formula  symmetry  functional  result
GdCu2  Imma, No. 74  r2SCAN  unit cell volume 215.3 Å³; number of formula units Z 4; volume per atom 17.94 Å³
TaFeCoSi  F-43m, No. 216  r2SCAN  unit cell volume 198.0 Å³; number of formula units Z 4
CdIn2PbO6  R3, No. 146  SevenNet-l3i5 (machine-learned potential)  unit cell volume (hexagonal axes, Z = 3) 418.4 Å³; volume per atom 13.95 Å³
Hf4C3  C2/c, No. 15  r2SCAN  unit cell volume 399.3 Å³; number of formula units Z 4
TlGeCl3  Pna2_1, No. 33  r²SCAN+rVV10  unit cell volume 571.0 Å³; number of formula units Z 4
ordered Ga0.4Al0.6As0.4Sb0.6  R3m, No. 160  PET-OMAD-S+D3(BJ) (machine-learned potential)  unit cell volume (hexagonal axes, 30 atoms) 767.6 Å³; volume per atom 25.59 Å³
Ta2Al3Ti2  R-3m, No. 166  PET-OMat-S (machine-learned potential)  unit cell volume (hexagonal axes) 350.9 Å³; number of formula units Z 3
Ba2CP2Br2  C2/m, No. 12  vdW-DF3-opt2  unit cell volume 456.7 Å³; number of atoms in the cell 14; volume per atom 32.62 Å³
wurtzite InP  P6_3mc, No. 186  PBEsol  unit cell volume 101.6 Å³; number of formula units Z 2
B19 TiPt  Pmma, No. 51  r²SCAN+D3(BJ)-ATM+SOC  unit cell volume (4 atoms) 61.01 Å³
Pt2AgZn  P4/mmm  r2SCAN  unit cell volume 60.64 Å³; number of atoms in the cell 4
CoP2  P2_1/c, No. 14  r²SCAN+rVV10  unit cell volume (Z = 4) 154.2 Å³; volume per atom 12.85 Å³
Sc4MnRh5  P4/mmm, No. 123  r2SCAN  unit cell volume (Z = 1) 160.4 Å³; volume per atom 16.04 Å³
ordered Sr0.5Ba0.5ZrO3  P4/mmm, No. 123  PET-OMAD-S+D3(BJ) (machine-learned potential)  unit cell volume 140.8 Å³; number of atoms in the cell 10; volume per atom 14.08 Å³
VCo3In2  P4/mmm, No. 123  r2SCAN  unit cell volume (Z = 1) 84.36 Å³
Cu2GeS3  Imm2, No. 44  PET-OMAD-S (machine-learned potential)  unit cell volume (Z = 2) 215.1 Å³; volume per atom 17.93 Å³
LaScZn2  Fm-3m, No. 225  TPSS  unit cell volume (16 atoms) 357.7 Å³
La2Se3  P-3m1, No. 164  PET-OMat-S (machine-learned potential)  unit cell volume (5 atoms) 152.5 Å³
Mg2Sc2Cu3Zn  P-4m2, No. 115  rev-vdW-DF2  unit cell volume 131.0 Å³; number of atoms in the cell 8
GaBNSb  R3m  rev-vdW-DF2  unit cell volume (hexagonal axes) 184.6 Å³; number of formula units Z 3
K2AgF4  P2_1/c, No. 14  r2SCAN  unit cell volume (14 atoms) 242.3 Å³
Mn2HfSnO6  R3, No. 146  PBE  unit cell volume (hexagonal axes) 363.5 Å³; number of atoms in the cell 30; volume per atom 12.12 Å³
zinc-blende GaP  F-43m  PBE  unit cell volume 167.2 Å³; number of atoms in the cell 8
Sr2MnMoO6  P2_1/c, No. 14  r2SCAN  unit cell volume (20 atoms) 253.6 Å³